Task: estimate the HSE06 result for Si on O's site in amorphous Si2N2O (mean over sites) (remark: this method missed its lab check in oxides; a learned potential made the glass; often inside a band).
Answer: vertical level above valence band (charge 0 to -1) 4.84 eV and vertical level below conduction band (charge 0 to -1) -0.15 eV